First-principles data

| Compound | Space group | System | Functional | Result |
|---|---|---|---|---|
| Ba2AlTaO6 | Fm-3m | for T = 600 K | r2SCAN meta-GGA | 100 × F_cubic/F_harmonic at classical thermal displacements 18; percentage contribution of four-phonon processes to the scattering of heat-carrying phonons 8; Wigner coherence term as a percentage of total κ_L 13 |
| Cs3Lu2Cl9 | R-3c | at 300 K | r²SCAN+rVV10 | 100 × F_cubic/F_harmonic at classical thermal displacements 23; percentage contribution of four-phonon processes to the scattering of heat-carrying phonons 14; Wigner coherence term as a percentage of total κ_L 27 |
| LaSF | P63/mmc | for T = 300 K | r2SCAN meta-GGA | 100 × F_cubic/F_harmonic at classical thermal displacements 15; percentage contribution of four-phonon processes to the scattering of heat-carrying phonons 6; Wigner coherence term as a percentage of total κ_L 4 |
| Ba3Ir(CN)3 | P63/m | at 300 K | r2SCAN meta-GGA | 100 × F_cubic/F_harmonic at classical thermal displacements 18 |
| (H3O)2KAlF6 | Pa-3 | at 300 K | r2SCAN meta-GGA | 100 × F_cubic/F_harmonic at classical thermal displacements 23; Wigner coherence term as a percentage of total κ_L 40 |
| SrPd(SeO3)2 | C2/c | at 300 K | r2SCAN meta-GGA | 100 × F_cubic/F_harmonic at classical thermal displacements 17; percentage contribution of four-phonon processes to the scattering of heat-carrying phonons 14; Wigner coherence term as a percentage of total κ_L 12 |
| HfSe2 | R-3m | at 600 K | r²SCAN+rVV10 | 100 × F_cubic/F_harmonic at classical thermal displacements 25; percentage contribution of four-phonon processes to the scattering of heat-carrying phonons 12; Wigner coherence term as a percentage of total κ_L 2 |
| CuVF6 | P-1 | for T = 300 K | r2SCAN meta-GGA | 100 × F_cubic/F_harmonic at classical thermal displacements 20; percentage contribution of four-phonon processes to the scattering of heat-carrying phonons 17; Wigner coherence term as a percentage of total κ_L 9 |
| NdBi2O4I | P4/mmm | for T = 300 K | r2SCAN meta-GGA | 100 × F_cubic/F_harmonic at classical thermal displacements 16; percentage contribution of four-phonon processes to the scattering of heat-carrying phonons 16; Wigner coherence term as a percentage of total κ_L 4 |
| FeVMoO7 | P-1 | for T = 300 K | r²SCAN+U | 100 × F_cubic/F_harmonic at classical thermal displacements 15 |
| GeSi2As3 | C2/m | for T = 600 K | r²SCAN+rVV10 | 100 × F_cubic/F_harmonic at classical thermal displacements 21; percentage contribution of four-phonon processes to the scattering of heat-carrying phonons 13; Wigner coherence term as a percentage of total κ_L 1 |
| EuZnSbF | P4/nmm | at 300 K | r2SCAN meta-GGA | 100 × F_cubic/F_harmonic at classical thermal displacements 24; percentage contribution of four-phonon processes to the scattering of heat-carrying phonons 11; Wigner coherence term as a percentage of total κ_L 4 |
| Cu2BeSnSe4 | I-4 | for T = 300 K | r2SCAN meta-GGA | 100 × F_cubic/F_harmonic at classical thermal displacements 21; percentage contribution of four-phonon processes to the scattering of heat-carrying phonons 15; Wigner coherence term as a percentage of total κ_L 2 |
| Sr5Sb3F | I4/mcm | for T = 300 K | r²SCAN+rVV10 | 100 × F_cubic/F_harmonic at classical thermal displacements 18; percentage contribution of four-phonon processes to the scattering of heat-carrying phonons 16; Wigner coherence term as a percentage of total κ_L 19 |
| PtSnSe | Pca21 | for T = 300 K | r2SCAN meta-GGA | 100 × F_cubic/F_harmonic at classical thermal displacements 15; percentage contribution of four-phonon processes to the scattering of heat-carrying phonons 3; Wigner coherence term as a percentage of total κ_L 1 |
| Cu2GaAlSe4 | I-4 | for T = 300 K | r2SCAN meta-GGA | 100 × F_cubic/F_harmonic at classical thermal displacements 20; percentage contribution of four-phonon processes to the scattering of heat-carrying phonons 15; Wigner coherence term as a percentage of total κ_L 1 |